Ga7Al8PbSb16 [P1] | HSEsol | unit cell volume: 931.2 Å³ | number of formula units Z: 1 | volume per atom: 29.10 Å³
ScTaC [P-3m1] | GGA-PBEsol | unit cell volume (Z = 2): 90.36 Å³
La2HfCo16 [R3m] | GGA-PBE | unit cell volume (hexagonal axes, 57 atoms): 770.1 Å³
post-perovskite calcium iridate | HSE | unit cell volume: 225.2 Å³ | number of formula units Z: 4 | volume per atom: 11.26 Å³
Pb2PtO6 [Pnnm] | r²SCAN | unit cell volume (18 atoms): 232.0 Å³
SnCd4Se5 [I-4] | PET-OMAD-S (machine-learned potential) | unit cell volume (Z = 2): 595.8 Å³
Li8SnPbO8 [Amm2] | HSE | unit cell volume: 384.3 Å³ | number of atoms in the cell: 36
LaCeRu4 [F-43m] | r²SCAN | unit cell volume: 438.0 Å³ | number of atoms in the cell: 24
hafnium germanate [P2/c] | GGA-PBEsol | unit cell volume (12 atoms): 145.2 Å³
Au2InSn2Si3 [P-3m1] | r²SCAN | unit cell volume (16 atoms): 366.4 Å³ | volume per atom: 22.90 Å³
YNiSi [P-6m2] | r²SCAN | unit cell volume: 54.57 Å³ | number of formula units Z: 1
Y2Sc2Ge2O [I4/mmm] | r²SCAN | unit cell volume (Z = 2): 277.5 Å³ | volume per atom: 19.82 Å³
LiTaI6 [R-3] | r2SCAN+rVV10 | unit cell volume (hexagonal axes): 838.1 Å³ | number of formula units Z: 3
Y3As2 [R-3m] | DFT-LDA | unit cell volume (hexagonal axes, Z = 3): 393.2 Å³
barium metasilicate [Pnma] | r²SCAN | unit cell volume (20 atoms): 321.6 Å³ | volume per atom: 16.08 Å³
K2AuI3Br2 [P-1] | r²SCAN | unit cell volume: 310.1 Å³ | number of formula units Z: 1
La2Rh2Ag [P2/m] | HSE12s | unit cell volume: 119.0 Å³ | number of formula units Z: 1 | volume per atom: 23.80 Å³
Ca6Mg2N [Fm-3m] | DFT-LDA | unit cell volume: 1018 Å³ | number of atoms in the cell: 36
SrCoO6Br [P312] | PBEsol+U | unit cell volume: 113.4 Å³ | number of atoms in the cell: 9
wurtzite magnesium monosulfide [P63mc] | PET-MAD-S 1.6 (machine-learned potential) | unit cell volume: 90.86 Å³ | number of atoms in the cell: 4
HfZr3Si4 [Pmma] | DFT-LDA | unit cell volume: 273.1 Å³ | number of formula units Z: 2 | volume per atom: 17.07 Å³
Ti3Al2Si4 [Amm2] | r²SCAN | unit cell volume (36 atoms): 528.5 Å³
AgCdScSe3 [Cm] | DFT-LDA | unit cell volume (12 atoms): 317.7 Å³
CsCl-type RhMg [Pm-3m] | PET-OMAD-S (machine-learned potential) | unit cell volume: 29.25 Å³ | number of formula units Z: 1 | volume per atom: 14.63 Å³